Calculated properties

CuGaSeS (Cc, #9) / r2SCAN meta-GGA / elastic constant (C44): 49.3 GPa / elastic constant (C55): 49.2 GPa / elastic constant (C66): 22.6 GPa / elastic constant (C15): -1.2 GPa / elastic constant (C25): 2.2 GPa / elastic constant (C35): 0.5 GPa
Ba2AuCu (Fm-3m, #225), (110) surface, 5.5-Å-thick slab / HSE06 hybrid DFT / work function: 2.07 eV
BaSrAg2Te2F2 (P4mm, #99), small electron polaron / r2SCAN meta-GGA (remark: no self-trapped carrier was found) / trapping energy: 0.00 eV
P213 RhSi(110) on Pnma LaYO3(100) / r2SCAN+rVV10 / shortest distance across: 1.69 Å / interface dipole: 2.51 eV